Computed values

crystal, space group, theory, volume of the conventional unit cell [Å³], number of formula units Z
In1 N3 Sc1 Y1, C2/m, PET-OMat-S (machine-learned potential), 315.4, 4